{"formula": "scheelite GdVO4", "xc": "DFT (r2SCAN)", "∂P_a/∂T at constant strain at 300 K [MPa/K]": 2.8, "thermal pressure coefficient along the b axis at 300 K [MPa/K]": 2.8, "thermal pressure slope ∂P_th/∂T along c at 300 K [MPa/K]": 3.2}
{"formula": "ordered ZnSe0.8S0.2", "sg": "R3m", "xc": "DFT (r2SCAN)", "∂P_a/∂T at constant strain at 300 K [MPa/K]": 1.5, "thermal pressure coefficient along the b axis at 300 K [MPa/K]": 1.5, "thermal pressure slope ∂P_th/∂T along c at 300 K [MPa/K]": 1.6}